DFT results

| Crystal | Symmetry | Functional | Remark | Result |
|---|---|---|---|---|
| NaPbPdO4 | C2/c | r²SCAN | - | total magnetic moment per formula unit 0.00 μB |
| rhombohedral Cd-Bi compound Cd5Bi2 | R-3m | r2SCAN+D4 | - | magnetic moment 0.00 μB/formula unit |
| orthorhombic ErCoSi (erbium cobalt silicide) | Pnma | r²SCAN | 4f moments left out | magnetic moment 0.00 μB/formula unit |
| tetragonal Cs2NiCl5 (cesium nickel chloride) | P4/mmm | HSE | - | magnetic moment per formula unit 0.00 μB |
| monoclinic BaSc8As4Se6 | P21/m | r²SCAN | - | magnetic moment 0.00 μB per formula unit |
| zincblende BP | F-43m | r²SCAN | - | magnetic moment per formula unit 0.00 μB |
| tetragonal Ti-Mn-Bi compound Ti4MnBi2 | I4/mcm | r²SCAN | - | total spin moment per formula unit 0.97 μB |
| orthorhombic Co-Ga-Al-Sn compound Co4GaAlSn2 | Pmmm | PBEsol+SOC | another spin order may be lower | magnetic moment 2.46 μB per formula unit |